Calculated properties

IrPtSi2 (P2_1/m, monoclinic) | DFT (PBE) | volume of the conventional unit cell: 119.4 Å³ | number of formula units Z: 2
C2F6Hg (R-3m, rhombohedral) | r2SCAN+rVV10 | conventional cell volume (hexagonal axes, 27 atoms): 374.2 Å³
B2 MgY (Pm-3m, cubic) | rSCAN | volume of the conventional unit cell: 55.37 Å³ | number of formula units Z: 1
In2NP (Pmc2_1, orthorhombic) | DFT (PBEsol) | unit cell volume (Z = 2): 158.9 Å³ | volume per atom: 19.86 Å³
Mg4Te6Y (P-3m1, trigonal) | r2SCAN meta-GGA | volume of the conventional unit cell (Z = 1): 379.6 Å³
Hf2O8SnZr (P1, triclinic) | r2SCAN meta-GGA | conventional cell volume (Z = 1): 140.0 Å³
Mg2O4SnZn (Cmmm, orthorhombic) | WC | unit cell volume: 184.5 Å³ | number of atoms in the cell: 16
In3GaS4Te2 (P1) | PET-OMat-S (machine-learned potential) | volume of the conventional unit cell: 311.1 Å³ | number of formula units Z: 1